{"compound": "tetragonal calcium tungstate", "measured": "refractive index = 1.92 (tetragonal, anisotropic)", "method": "HSE06+BSE", "electron–hole binding energy of the lowest direct excitonic state [eV]": 1.420, "E_opt (first bright exciton) [eV]": 4.596, "refractive index n at 589 nm with electron-hole interaction": 2.049}
{"compound": "amorphous Zr81Al19 oxide", "method": "r2SCAN with HSE06's shift", "remark": "a learned potential made the glass", "theoretical E_Tauc [eV]": 5.250, "optical constant n at 633 nm": 2.105}
{"compound": "Sn in Cu at 650 K", "method": "r²SCAN", "grain boundary segregation free energy [eV]": -0.601, "segregation energy at the most favorable site [eV]": -1.007, "solute misfit volume [Å3]": 10.581}
{"compound": "Y2ScNi", "space_group": "Pnma", "method": "r²SCAN", "orbital-resolved DOS at E_F for Y 4d (eV⁻¹ per Y atom)": 1.00, "orbital-resolved DOS at E_F for Sc 3d (eV⁻¹ per Sc atom)": 1.18, "orbital-resolved DOS at E_F for Ni 3d (eV⁻¹ per Ni atom)": 0.38}
{"compound": "BaTeI", "space_group": "C2/m", "system": "Br on the I site, 1 of 10 replaced", "method": "r²SCAN", "lattice parameter a [Å]": 8.283, "lattice parameter b [Å]": 16.26, "c-axis lattice parameter [Å]": 4.905, "average of the 4 shortest interatomic distances from the doping site [Å]": 3.389, "relative change in volume per atom [%]": -1.030}
{"compound": "La6Al2SiS14", "space_group": "P3", "method": "r²SCAN", "maximum longitudinal piezoelectric modulus e [C/m2]": 0.45, "effective d_33 along the optimum direction [pC/N]": 12.8, "maximum shear piezoelectric coefficient d [pC/N]": 16.0, "absolute value of the hydrostatic piezoelectric modulus d_h [pC/N]": 0.0, "maximum longitudinal piezoelectric voltage coefficient g_33* [mV m/N]": 75.3, "largest squared electromechanical coupling coefficient for thickness vibration [%]": 1.6}
{"compound": "Pr3GaSe2", "space_group": "Immm", "method": "r²SCAN", "enthalpy of formation [eV per atom]": -1.7}
{"compound": "Ca2In2Bi3", "space_group": "C2/m", "method": "r2SCAN+rVV10", "ρλ product along the least favorable axis [×10⁻¹⁶ Ω m²]": 278}
{"compound": "TaPd2Cu2", "space_group": "C2/m", "method": "r²SCAN", "Fermi-level DOS including spin-orbit effects [per eV per atom]": 0.28}
{"compound": "BaZnAl3", "space_group": "I-4m2", "method": "optB86b-vdW", "mean atomic volume [Å3/atom]": 23}
{"compound": "amorphous Al38Si28Sr20Hf14 oxynitride with 22% N", "method": "r2SCAN+rVV10", "remark": "a learned potential made the glass", "average Born effective charge of Al [e]": 2.64, "average Born effective charge of Hf [e]": 4.14, "average Born effective charge of N [e]": -2.33, "average Born effective charge of O [e]": -1.96, "average Born effective charge of Si [e]": 3.11, "average Born effective charge of Sr [e]": 2.52}
{"compound": "NaCdPuCl6", "space_group": "P-31c", "method": "r2SCAN+rVV10", "magnetization M [μB/atom]": 0.6}
{"compound": "BaPt2GaSn", "space_group": "P4/nmm", "method": "r²SCAN", "perceptual lightness L*": 80, "CIELAB a*": -1, "colour coordinate b*": 13, "metric chroma C*_ab": 13}
{"compound": "BaNdMn2O5", "space_group": "P4/mmm", "method": "r²SCAN", "incompressibility [GPa]": 135}
{"compound": "κ-gallium oxide", "method": "r²SCAN", "remark": "signs depend on the cell's orientation", "ionic Pockels tensor component r51^ion [pm/V]": 0.75, "ionic Pockels tensor component r42^ion [pm/V]": 0.36, "ionic Pockels tensor component r23^ion [pm/V]": 0.31, "ionic Pockels tensor component r13^ion [pm/V]": 0.16, "ionic Pockels tensor component r33^ion [pm/V]": 0.22}
{"compound": "CsNpVI6", "space_group": "P312", "method": "r2SCAN+U", "magnetization M [μB/atom]": 0.8}
{"compound": "Mg2CuAlSe4", "space_group": "I-42m", "method": "HSE", "theoretical electronic band gap [eV]": 2.7}
{"compound": "Rb2PbZr3O8", "space_group": "R3m", "method": "r2SCAN shifted to the HSE06 gap", "photon energy at which the direct absorption coefficient reaches 1 μm⁻¹ [eV]": 4.90, "theoretical onset–gap separation (E_onset − E_gap) [eV]": 0.04, "photon energy at which the direct absorption coefficient reaches 10 μm⁻¹ [eV]": 5.09, "optical absorption coefficient for vertical transitions at a wavelength of 589 nm [per μm]": 0.00, "limiting efficiency of a 0.5-micrometre-thick solar cell based on the direct absorption spectrum [%]": 0.0}
{"compound": "tetragonal zirconia", "measured": "ZrO2 (monoclinic, P21/c): formation enthalpy = -1101 kJ/mol", "method": "GGA-PBEsol", "enthalpy of formation [eV per atom]": -3.5}
{"compound": "YRuZn", "space_group": "Pnma", "method": "r²SCAN", "orbital-resolved DOS at E_F for Y 4d (eV⁻¹ per Y atom)": 0.36, "orbital-resolved DOS at E_F for Ru 4d (eV⁻¹ per Ru atom)": 0.85, "orbital-resolved DOS at E_F for Zn 3d (eV⁻¹ per Zn atom)": 0.020}
{"compound": "LaPS", "space_group": "Pnma", "system": "Cl on the S site, Wyckoff 4c, x = 0.01, y = 0.25, z = 0.31, in the chemical potential limit that most favors the defect", "method": "r2SCAN with HSE06 band edges", "remark": "further charges may be stable", "formation energy in the +1 charge state with the Fermi level at the valence band maximum [eV]": -0.72}
{"compound": "ordered In0.75Ga0.25N", "space_group": "Cm", "method": "r²SCAN", "axial thermal expansivity (1/a)(da/dT) at 300 K [ppm/K]": 3.9, "α_b (300 K) [ppm/K]": 4.8, "coefficient of thermal expansion (CTE) in the c direction at 300 K [ppm/K]": 4.3}
{"compound": "ZrCuGa(100) surface", "space_group": "Pnma", "system": "12.9 Å thick", "method": "HISS", "theoretical electronic band gap [eV]": 0.0}
{"compound": "Tl3Mn2SnBr9", "space_group": "P-3m1", "method": "r2SCAN+U+rVV10", "conduction-band effective mass [m0]": 0.36}
{"compound": "CaMg2Ga", "space_group": "P4/nmm", "method": "r²SCAN", "ε″ (interband, 0.5 eV)": 23, "ε″ (interband, 0.75 eV)": 30, "ε″ (interband, 1 eV)": 43, "ε″ (interband, 1.25 eV)": 43, "ε″ (interband, 1.5 eV)": 34, "ε″ (interband, 2 eV)": 21}
{"compound": "ordered W0.4Mo0.6S0.4Se1.6", "space_group": "Cm", "system": "freestanding sheet, 2L", "method": "r2SCAN+D3(BJ)-ATM", "cleavage energy [J/m²]": 0.3}
{"compound": "Cs2AgGdBr6", "space_group": "Fm-3m", "method": "r2SCAN+rVV10", "zz component of the Cs electric-field-gradient tensor in its principal axis system [×10²¹ V/m²]": 0.00, "zz component of the Ag electric-field-gradient tensor in its principal axis system [×10²¹ V/m²]": 0.00, "zz component of the Gd electric-field-gradient tensor in its principal axis system [×10²¹ V/m²]": 0.00, "zz component of the Br electric-field-gradient tensor in its principal axis system [×10²¹ V/m²]": 12.2, "electric field gradient asymmetry η at the bromine nucleus": 0.00, "Br quadrupolar coupling magnitude [MHz]": 91.0}
{"compound": "Er2ReC2", "space_group": "Pnma", "method": "r²SCAN", "D(E_F) [per eV per atom]": 0.36}
{"compound": "YScHf2As4", "space_group": "P2/m", "method": "r²SCAN", "ε″ (interband, 0.5 eV)": 12, "ε″ (interband, 0.75 eV)": 8.9, "ε″ (interband, 1 eV)": 6.0, "ε″ (interband, 1.25 eV)": 6.0, "ε″ (interband, 1.5 eV)": 6.5, "ε″ (interband, 2 eV)": 8.1}
{"compound": "C12H20CoN2O12", "space_group": "P-1", "method": "r2SCAN+U+rVV10", "elastic stiffness C44 [GPa]": 19.6, "elastic stiffness C55 [GPa]": 4.8, "elastic stiffness C66 [GPa]": 9.4, "elastic stiffness C14 [GPa]": -1.6, "elastic stiffness C15 [GPa]": -0.8, "elastic stiffness C16 [GPa]": -1.8}
{"compound": "BeInVF6", "space_group": "P1", "method": "r2SCAN+U+rVV10", "saturation magnetic polarisation J_s [T]": 0.18}
{"compound": "Ni2Pt3Ag", "space_group": "P4/mmm", "method": "r²SCAN", "incompressibility [GPa]": 203}